Computed values

According to r2SCAN, tetragonal Hf$_{3}$Si$_{2}$ (P4/mbm, No. 127) has a conventional cell volume of 179.3 Å³ and a number of atoms in the cell of 10.
At the r2SCAN level, hexagonal Hf$_{2}$Zr$_{3}$C$_{3}$ (P6$_{3}$/mmc, No. 194) shows a unit cell volume (16 atoms) of 251.2 Å³.
At the PET-OMAD-S (machine-learned potential) level, hexagonal Ir$_{3}$Pd$_{3}$Ge$_{2}$Si (P-6, No. 174) shows a conventional cell volume of 130.9 Å³ and a number of atoms in the cell of 9.
At the optB88-vdW level, triclinic AgTlSnCl$_{5}$F (P1, No. 1) shows a cell volume V (9 atoms) of 242.8 Å³.
According to r2SCAN, rhombohedral Li$_{3}$FeZrN$_{3}$ (R3m, No. 160) has a volume of the conventional unit cell (hexagonal axes, Z = 3) of 236.9 Å³.
At the PBE level, Cs3HoTe3 (C2/m) shows a cell volume V (Z = 4) of 1536 Å³.
At the PBEsol level, Zn3PtGa4 (P4/mmm) shows a unit cell volume (8 atoms) of 124.8 Å³.
According to r2SCAN, cubic Mg$_{2}$RuGe (F-43m, No. 216) has a cell volume V of 247.5 Å³ and a number of atoms in the cell of 16.
According to LDA, monoclinic GePb$_{3}$ (P2/m, No. 10) has a volume of the conventional unit cell of 215.5 Å³ and a number of formula units Z of 2.
According to PBEsol, orthorhombic ordered ZnS$_{0.75}$Se$_{0.25}$ (Amm2, No. 38) has a volume of the unit cell (16 atoms) of 320.0 Å³.
According to r²SCAN+U, monoclinic Cs$_{4}$Fe$_{2}$O$_{5}$ (C2/c, No. 15) has a unit cell volume of 995.3 Å³, a number of formula units Z of 4 and a volume per atom of 22.62 Å³.
At the r²SCAN+rVV10 level, monoclinic Ca$_{2}$Si$_{3}$O$_{8}$ (C2/m, No. 12) shows a volume of the conventional unit cell of 267.8 Å³ and a number of atoms in the cell of 26.
According to MACE-MPA-0 (machine-learned potential), Mo2Si (P-62m) has a conventional cell volume (Z = 3) of 131.5 Å³.
At the PBEsol level, monoclinic CoNi$_{2}$PdGe$_{2}$Si$_{2}$ (Pm, No. 6) shows a unit-cell volume (8 atoms) of 106.5 Å³ and a volume per atom of 13.31 Å³.
At the PET-OMat-S (machine-learned potential) level, trigonal TaWMo (P3m1, No. 156) shows a unit-cell volume (3 atoms) of 49.87 Å³.
According to PBEsol, zincblende GaBi has a unit cell volume (Z = 4) of 253.2 Å³ and a volume per atom of 31.65 Å³.